First-principles data

SnGeSeTe (space group Pm) by rev-vdW-DF2 -> unit cell volume 222.2 Å³, number of formula units Z 2
SnCdK$_2$ (space group Cmcm) by PBEsol -> volume of the conventional unit cell 584.1 Å³, number of atoms in the cell 16, volume per atom 36.50 Å³